When MgCrVO4 (Imma) is calculated with r2SCAN+U, the minimum optical vibrational frequency is -649 1/cm.